Crystal & Space group & System & Theory & Remark & Result \\
\hline
BaGeSi₃O₉ & P6̄c2, no. 188 & antisite Ge on the Si sublattice & r²SCAN with HSE06 band edges & - & 0–0 transition energy for hole capture starting from charge state -2 4.99 eV; Franck–Condon relaxation energy on hole trapping by the -2 charge state 1.78 eV; ⟨ħω⟩ (h⁺ capture, initial q = -2) 55 meV; lower bound on the electron–phonon coupling strength (Huang–Rhys S) for hole capture at defect charge -2 32.5; crossing-point barrier for nonradiative multiphonon hole capture by the center in charge state -2 1.44 eV; emission peak energy for radiative hole capture in charge state -2 3.20 eV \\
Na₂TlAsCl₆ & R3, no. 146 & - & r²SCAN+rVV10 shifted to the HSE06 gap & - & refractive index n (λ → ∞) 1.98; electronic part of the relative permittivity (εel) 3.92; n(589 nm) 2.07; long-wavelength birefringence 0.005; Δn(589 nm) 0.006; Abbe number Vd 15 \\
Ba8ZrTi7O24 & I4mm & - & r2SCAN meta-GGA & - & spontaneous polarization Ps 33.9 μC cm⁻²; upper limit of the energy barrier to polarisation reversal 5.3 meV per atom; polar well depth ΔE per atom (upper bound) 5.3 meV per atom; upper bound on the ideal switching field 3.0 MV/cm; total-energy difference E(nonpolar reference) − E(polar) 5.3 meV per atom \\
ScHCl2 & P63/mmc & - & r²SCAN+rVV10 & - & hull distance 0.0 meV per atom; cohesion energy 4.20 eV/atom; density 2.90 g/cm3 \\
Sb₂SeS₂ & Pnma, no. 62 & S monovacancy, 4c position, (x, y, z) = (0.36, 0.25, 0.77) & r²SCAN+rVV10 with HSE06 band edges & By its imaginary polar vibration the perfect crystal would distort at 0 K, and these numbers are for the undistorted form & zero-phonon line (ZPL) for electron capture at q = +2 0.45 eV; Franck-Condon shift dFC for capture of an electron by a center of charge +2 0.61 eV; mean phonon energy of the q → q − 1 electron-capture transition with q = +2 9 meV; lower bound on the HR factor for electron capture at charge +2 65.6; classical energy barrier to non-radiative electron capture by the defect in charge state +2 0.01 eV \\
CaIrTeO₆ & P3̄1c, no. 163 & - & r2SCAN meta-GGA & - & root-mean-square displacement of calcium along the c axis at 298 K 0.076 angstrom; rms displacement of Ca perpendicular to c at 298 K 0.085 angstrom; root-mean-square displacement of iridium along the c axis at 298 K 0.072 angstrom; rms displacement of Ir perpendicular to c at 298 K 0.055 angstrom; root-mean-square displacement of tellurium along the c axis at 298 K 0.073 angstrom; rms displacement of Te perpendicular to c at 298 K 0.057 angstrom \\
La4Al2O9 & P21/c & at 300 K & r2SCAN meta-GGA & - & phonon thermal conductivity in the a direction inside one 100 nm grain 1.9 W/(m K); grain-interior phonon thermal conductivity parallel to b at 100 nm grain size 1.6 W/(m K); phonon thermal conductivity in the c direction inside one 100 nm grain 1.5 W/(m K) \\
Li₄FeSbO₆ & C2, no. 5 & - & r²SCAN+U & - & mean Li Bader volume 3.0 Å^3; mean Fe Bader volume 7.5 Å^3; mean Sb Bader volume 8.7 Å^3; mean O Bader volume 13.9 Å^3 \\